{"compound": "Sc-Ni-Ag compound Sc₃Ni₂Ag", "space_group": "P4/mmm", "system": "(100) plane strained biaxially by -2.4%", "method": "PBEsol+DMFT", "electronic heat capacity coefficient γ [mJ/(mol K²)]": 10.464}
{"compound": "TaFe2Rh", "space_group": "I4/mmm", "method": "PBEsol+DMFT", "electronic heat capacity coefficient γ [mJ/(mol K²)]": 46.96}
{"compound": "Pd-Ni compound Pd₅Ni", "space_group": "P4/mmm", "system": "(110) slab, slab thickness = 7.7 Å", "method": "PBEsol+DMFT", "electronic heat capacity coefficient γ [mJ/(mol K²)]": 46.104}
{"compound": "titanium iridium silicide (Ti₂IrSi₃)", "space_group": "P4/mmm", "method": "PBEsol+DMFT", "electronic heat capacity coefficient γ [mJ/(mol K²)]": 6.378}